Calculated properties

C10H19N2O4P [P21] | r2SCAN+rVV10 | E_above_hull 173 meV/atom | cohesive energy 4.46 eV/atom | density 1.38 g cm⁻³